Simulation summary

Rb2PuO5 (P4/mmm) / r2SCAN / convex hull distance ΔE_hull 84 meV/atom / cohesive energy Ec 4.44 eV per atom / Fermi-level density of states 0.41 per eV per atom / bare Sommerfeld coefficient 7.68 mJ/(mol K²) / ρ_calc 4.89 g/cm³ / E_form (SOC) -2.177 eV per atom
Rh₅Be₆Zn (Immm, no. 71) / r2SCAN / convex hull distance ΔE_hull 0.0 meV/atom / cohesive energy Ec 4.94 eV per atom / Fermi-level density of states 0.23 per eV per atom / bare Sommerfeld coefficient 6.5 mJ/(mol K²) / ρ_calc 8.31 g/cm³
LaCu₂Zn (Pnma, no. 62) / r2SCAN / convex hull distance ΔE_hull 23 meV/atom / cohesive energy Ec 3.53 eV per atom / Fermi-level density of states 0.48 per eV per atom / bare Sommerfeld coefficient 4.52 mJ/(mol K²) / ρ_calc 7.50 g/cm³
TiNbN (Pmmn, no. 59) / r2SCAN / convex hull distance ΔE_hull 77 meV/atom / cohesive energy Ec 6.53 eV per atom / Fermi-level density of states 0.49 per eV per atom / bare Sommerfeld coefficient 3.48 mJ/(mol K²) / ρ_calc 6.65 g/cm³
Hf₂ZrRh₃ (P4/mmm, no. 123) / r2SCAN / convex hull distance ΔE_hull 74 meV/atom / cohesive energy Ec 6.65 eV per atom / Fermi-level density of states 0.81 per eV per atom / bare Sommerfeld coefficient 11.46 mJ/(mol K²) / ρ_calc 12.02 g/cm³ / E_form (SOC) -0.866 eV per atom
Y₂RuPtAl₄ (Amm2, no. 38) / r2SCAN / convex hull distance ΔE_hull 62 meV/atom / cohesive energy Ec 5.17 eV per atom / Fermi-level density of states 0.54 per eV per atom / bare Sommerfeld coefficient 10.24 mJ/(mol K²) / ρ_calc 6.33 g/cm³ / E_form (SOC) -0.846 eV per atom
Zr₁₃Fe₂ (P1̄, no. 2) / r2SCAN / convex hull distance ΔE_hull 76 meV/atom / cohesive energy Ec 5.52 eV per atom / Fermi-level density of states 1.07 per eV per atom / bare Sommerfeld coefficient 37.8 mJ/(mol K²) / ρ_calc 6.67 g/cm³
L12 Mn3Sb (Pm-3m) / r2SCAN / convex hull distance ΔE_hull 57 meV/atom / cohesive energy Ec 3.13 eV per atom / Fermi-level density of states 0.75 per eV per atom / bare Sommerfeld coefficient 7.08 mJ/(mol K²) / ρ_calc 7.31 g/cm³ / E_form (SOC) -0.074 eV per atom
Dy2Rh3Ge5 (Ibam) / r2SCAN / convex hull distance ΔE_hull 0.0 meV/atom / Fermi-level density of states 0.45 per eV per atom / bare Sommerfeld coefficient 10.6 mJ/(mol K²) / ρ_calc 9.39 g/cm³
SrZnSbO (P3m1, no. 156) / r2SCAN+rVV10 / convex hull distance ΔE_hull 107 meV/atom / cohesive energy Ec 3.78 eV per atom / Fermi-level density of states 0.30 per eV per atom / bare Sommerfeld coefficient 2.84 mJ/(mol K²) / ρ_calc 5.25 g/cm³ / E_form (SOC) -1.459 eV per atom
Y₂MnPt₃Ga₄ (P4̄m2, no. 115) / r2SCAN / convex hull distance ΔE_hull 31 meV/atom / cohesive energy Ec 4.92 eV per atom / Fermi-level density of states 0.56 per eV per atom / bare Sommerfeld coefficient 13.1 mJ/(mol K²) / ρ_calc 9.94 g/cm³ / E_form (SOC) -0.925 eV per atom
La₂FeC₂ (Pnma, no. 62) / r2SCAN / convex hull distance ΔE_hull 123 meV/atom / cohesive energy Ec 5.66 eV per atom / Fermi-level density of states 0.50 per eV per atom / bare Sommerfeld coefficient 5.90 mJ/(mol K²) / ρ_calc 6.63 g/cm³
Ru₂SnP (Pmmn, no. 59) / r2SCAN / convex hull distance ΔE_hull 0.0 meV/atom / cohesive energy Ec 5.26 eV per atom / Fermi-level density of states 0.51 per eV per atom / bare Sommerfeld coefficient 4.84 mJ/(mol K²) / ρ_calc 9.05 g/cm³ / E_form (SOC) -0.444 eV per atom
LaYGaSi (Amm2) / r2SCAN / convex hull distance ΔE_hull 31 meV/atom / cohesive energy Ec 4.68 eV per atom / Fermi-level density of states 0.52 per eV per atom / bare Sommerfeld coefficient 4.92 mJ/(mol K²) / ρ_calc 5.41 g/cm³
Nb₅SnB₂ (I4/mcm, no. 140) / r2SCAN / convex hull distance ΔE_hull 57 meV/atom / cohesive energy Ec 6.46 eV per atom / Fermi-level density of states 0.41 per eV per atom / bare Sommerfeld coefficient 7.76 mJ/(mol K²) / ρ_calc 8.15 g/cm³ / E_form (SOC) -0.483 eV per atom
Cs₂CaInSb₂ (Ibam, no. 72) / r2SCAN+rVV10 / convex hull distance ΔE_hull 64 meV/atom / cohesive energy Ec 2.72 eV per atom / Fermi-level density of states 0.23 per eV per atom / bare Sommerfeld coefficient 3.24 mJ/(mol K²) / ρ_calc 4.57 g/cm³ / E_form (SOC) -0.725 eV per atom